DFT results

* tetragonal YbCuSb₂ in P4/nmm: r2SCAN meta-GGA volume of the unit cell (8 atoms) 182.0 Å³
* tetragonal Lu₂ZrO₅ in I4̄m2: r2SCAN meta-GGA cell volume (16 atoms) 210.1 Å³
* tetragonal LuFeC₂ in P4/nmm: r2SCAN meta-GGA (remark: doubtful) volume of the unit cell 88.57 Å³, number of atoms in the cell 8, volume per atom 11.07 Å³
* rhombohedral AgLiNb₂O₆ in R3: WC unit cell volume (hexagonal axes) 346.7 Å³, number of atoms in the cell 30
* cubic ordered NaCaAs₀.₂₅P₀.₇₅ in P4̄3m: GGA-PBEsol unit-cell volume (12 atoms) 307.8 Å³
* Cd4S2SeTe in R3m: GGA-PBEsol cell volume V (hexagonal axes) 665.7 Å³, number of atoms in the cell 24
* trigonal Hf₂SnS₂Se₄ in P3m1: optB86b-vdW volume of the unit cell 219.1 Å³, number of formula units Z 1
* hexagonal PtMoS₄ in P6₃/mmc: r2SCAN+rVV10 volume of the conventional unit cell 228.0 Å³, number of formula units Z 2
* orthorhombic Pt₅PdCo₆ in Immm: EAM (force field) volume of the conventional unit cell 309.7 Å³, number of formula units Z 2
* Ti2MoAu in P4/mmm: GGA-PBEsol unit cell volume (4 atoms) 63.39 Å³
* tetragonal GeSc₂Se₂Te₂ in I4̄m2: r2SCAN meta-GGA unit cell volume (Z = 2) 367.1 Å³
* cubic HoRh₂ in Fd3̄m: revPBE+D3 volume of the conventional unit cell 407.3 Å³, number of formula units Z 8
* rhombohedral Ca₂TaPbO₆ in R3: GGA-PBEsol cell volume (hexagonal axes, Z = 3) 416.6 Å³
* cubic CrFeCoCd in F4̄3m: DFT-LDA volume of the unit cell (16 atoms) 208.6 Å³
* trigonal Hg₂Zn₄S₃Se₃ in P3m1: r2SCAN meta-GGA unit cell volume 278.4 Å³, number of formula units Z 1
* tetragonal TiMoGe₄ in P4/mmm: PET-OMat-S (machine-learned potential) unit-cell volume (6 atoms) 94.90 Å³